Simulation summary

Crystal	Space group	System	Method	Remark	Result
Zr5Sn3B	P63/mcm	-	PBEsol with spin–orbit coupling	-	critical temperature Tc (Coulomb pseudopotential μ* = 0.10) 0.41 K; critical temperature Tc (Coulomb pseudopotential μ* = 0.16) 0.00 K
In2SeCl4	I4/mmm	-	HSE	-	cell volume per atom 33 Å³/atom
Na5Cr3F14	P21/c	-	r²SCAN+U	-	modulus of rigidity 28.5 GPa; E-modulus 71.3 GPa; Poisson coefficient 0.25; density 3.30 g/cm^3; bulk modulus 47.3 GPa; universal anisotropic index 0.38
BaI2·2H2O	C2/c	-	r²SCAN shifted to the HSE06 gap	-	nc(589 nm) 1.91; real part of the refractive index for E ∥ b at 589 nm 1.93; index of refraction for 589 nm light polarized perpendicular to the bc-plane 1.95
NaPaAs2	R-3m	-	r²SCAN+rVV10	-	electron effective mass in the ab plane 9.8 m0; me*[001] 2.6 m0
quicklime	-	Li at an interstitial site	HSE	-	(+/0) charge transition level above the VBM 5.27 eV; (+/0) charge transition level below the CBM 0.04 eV
NaAl23N24	R3	-	optB88-vdW	-	largest local spin magnetic moment μ_spin 0.331 Bohr magnetons
γ-Na2BeF4	Pnma	-	r²SCAN	-	elastic stiffness constant C11 54.2 GPa; elastic stiffness constant C12 29.6 GPa; elastic stiffness constant C13 31.1 GPa; elastic stiffness constant C22 70.0 GPa; elastic stiffness constant C23 32.0 GPa; elastic stiffness constant C33 82.8 GPa
Nb2Ru5SiB2	P4/mbm	-	r²SCAN	-	plasma frequency 3.44 eV; rms band velocity at the Fermi level 4.28 ×10⁵ m/s; ρλ 18.8 ×10⁻¹⁶ Ω m²; minimum plasma frequency 1.76 eV; maximum plasma energy ħω_p 5.41 eV; ρ × λ (best axis) 8.07 ×10⁻¹⁶ Ω m²
TiW2CrN2 (110) surface	P4mm	6.3 Å thick layer	GAM	doubtful: it includes the strain energy of another functional's geometry	γ_surf 2.3 J/m2
VNi12Ge3	P4/mmm	-	r²SCAN	-	V 3d projected DOS at the Fermi level (states/eV per V atom) 0.66; Ni 3d projected DOS at the Fermi level (states/eV per Ni atom) 0.27; Ge 4s projected DOS at the Fermi level (states/eV per Ge atom) 0.003; Ge 4p projected DOS at the Fermi level (states/eV per Ge atom) 0.18
Sc2InSn3	I41/amd	-	r²SCAN	-	bulk modulus 70 GPa